Simulation summary

compound, symmetry, theory, result
Ba2CaAsO6, "Fm-3m, No. 225", r2SCAN, unscreened plasma energy of free electrons 1.61 eV; lowest plasmon 1.14 eV; width of clear window above plasmon 0.00 eV; sunlight absorbed by an opaque piece 87 %; daylight through a 10 nm film 96 %; mean interband ε2 from 800 to 2500 nm 2.7
CaCu2GaSi, "Imm2, No. 44", r2SCAN, unscreened plasma energy of free electrons 5.62 eV; least unscreened plasma energy over polarisations 4.89 eV; lowest plasmon 14.19 eV; sunlight absorbed by an opaque piece 42 %; daylight through a 10 nm film 26 %; width of hyperbolic range 0.00 eV